Calculated properties

compound	symmetry	case	functional	result
PdNiRh$_{4}$La$_{2}$B$_{2}$	No. 139	-1.5% uniaxial deformation along [001]	MACE-MPA-0 (machine-learned potential)	lowest q = 0 optical phonon frequency ν$_{opt}$ (minus sign if imaginary) 33.26 cm⁻¹
C$_{8}$H$_{6}$N$_{2}$S$_{6}$	No. 14	at p = 0.5 GPa	r2SCAN+D3(BJ)	lowest q = 0 optical phonon frequency ν$_{opt}$ (minus sign if imaginary) 27.01 cm⁻¹
TiRh$_{2}$ intermetallic	No. 65	+1% (001) biaxial strain	PET-OMAD-S (machine-learned potential)	lowest q = 0 optical phonon frequency ν$_{opt}$ (minus sign if imaginary) 107.4 cm⁻¹
AlInB$_{2}$N$_{4}$	No. 6	-	PBEsol	lowest q = 0 optical phonon frequency ν$_{opt}$ (minus sign if imaginary) 144.7 cm⁻¹; direction-averaged optical dielectric constant 5.918; static refractive index n(0) averaged over directions 2.433
Ti$_{2}$Hf$_{2}$CN$_{3}$	No. 25	-	PBEsol	lowest q = 0 optical phonon frequency ν$_{opt}$ (minus sign if imaginary) 130.3 cm⁻¹
tetragonal CHN	I4mm	-	SevenNet-0+D3(BJ) (machine-learned potential)	lowest q = 0 optical phonon frequency ν$_{opt}$ (minus sign if imaginary) 275.1 cm⁻¹
potassium thorium copper sulfide (K$_{2}$ThCu$_{2}$S$_{4}$)	No. 12	-	HISS	lowest q = 0 optical phonon frequency ν$_{opt}$ (minus sign if imaginary) 71.81 cm⁻¹
weberite-type La3TaO7	Cmcm	-2% uniaxial strain along [010]	r2SCAN	lowest q = 0 optical phonon frequency ν$_{opt}$ (minus sign if imaginary) 41.01 cm⁻¹; direction-averaged optical dielectric constant 4.503; static refractive index n(0) averaged over directions 2.122
calcium indium oxide	No. 63	-	r2SCAN	lowest q = 0 optical phonon frequency ν$_{opt}$ (minus sign if imaginary) 54.38 cm⁻¹; direction-averaged optical dielectric constant 4.238; static refractive index n(0) averaged over directions 2.059
platinum aluminum gallium germanide (Pt$_{4}$AlGa$_{3}$Ge$_{4}$)	No. 215	-2% uniaxial deformation along [001]	CHGNet 0.3.0 (machine-learned potential)	lowest q = 0 optical phonon frequency ν$_{opt}$ (minus sign if imaginary) -51.47 cm⁻¹
Nb$_{2}$IrPt$_{5}$ intermetallic	No. 139	-3% uniaxial deformation along [100]	r2SCAN	lowest q = 0 optical phonon frequency ν$_{opt}$ (minus sign if imaginary) 59.73 cm⁻¹
YRuCu intermetallic	No. 74	+2% (001) biaxial strain	PBEsol	lowest q = 0 optical phonon frequency ν$_{opt}$ (minus sign if imaginary) 113.1 cm⁻¹